formula	space group	method	K$_{0}$ [GPa]
Ag2PbP2O7	P-1	r²SCAN	36
LaNb$_{2}$O$_{6}$ (lanthanum niobium oxide)	C2/m	GGA-PBEsol	134
Mg-W-Ru compound MgWRu$_{2}$	P4/mmm	r²SCAN	190
LuTe$_{3}$ (lutetium telluride)	Cmcm	r²SCAN	38
W$_{3}$CrNi$_{4}$B$_{4}$ (tungsten chromium nickel boride)	Pmn2$_{1}$	r²SCAN	301
Sc$_{2}$ZrInN (scandium zirconium indium nitride)	P4/mmm	r²SCAN	125
NiPdZn2As2	P-4m2	HSE06	116
Y2Ni3IrP4	P-4m2	r²SCAN	165